Calculated properties

Ga3 S3 Se1 [No. 217]
functional: DFT (r2SCAN)
net magnetic moment: 0.00 μB/formula unit

FePS3 [C2/m]
functional: HSEsol
remark: in its own antiferromagnetic order
magnetic moment: 0.00 μB/formula unit

O6 Sr1 Te1 Zr1 [No. 149]
functional: r2SCAN+rVV10
magnetic moment per formula unit: 0.00 μB

Ag1 C8 N16 Na15 [No. 8]
functional: DFT (r2SCAN)
net magnetic moment: 0.00 μB/formula unit

calcium metavanadate [No. 13]
functional: r2SCAN+U
net moment per formula unit: 0.00 μB

lithium cadmium tin sulfide (Li₂CdSnS₄) [No. 31]
functional: DFT (r2SCAN)
magnetic moment per formula unit: 0.00 μB

Nb-Mo-Fe compound Nb₅Mo₄Fe [No. 123]
functional: DFT-PBEsol
net moment per formula unit: 0.48 μB

CoFe2VO6 [R3]
functional: DFT (r2SCAN)
magnetic moment: 2.0 μB per formula unit

Br2 I2 Si1 Sr4 [No. 12]
functional: r2SCAN+rVV10
net magnetic moment: 0.00 μB per formula unit

chromium cobalt phosphide (CrCoP) [No. 62]
functional: DFT (r2SCAN)
magnetic moment: 1.4 μB per formula unit

bismuth trichloride [No. 63]
functional: DFT (r2SCAN)
net magnetic moment: 0.00 μB per formula unit

In2 S2 Se2 Zn1 [No. 5]
functional: optB86b-vdW
net magnetic moment: 0.00 μB per formula unit

Cr1 Gd1 Sc22 Se24 Te12 [No. 25]
functional: r2SCAN+rVV10
remark: the magnetic order is undecided
net moment: 4.00 μB/formula unit

Mg3BN3 [P63/mmc]
functional: r2SCAN+rVV10
M_tot: 0.00 μB per formula unit

Fe-Ni-Cu compound Fe₂Ni₃Cu [No. 123]
functional: DFT-PBEsol
remark: another spin order may be lower
net moment: 6.60 μB/formula unit

rubidium lutetium tungsten oxide (RbLuW₂O₈) [No. 60]
functional: r2SCANh
total spin moment per formula unit: 0.00 μB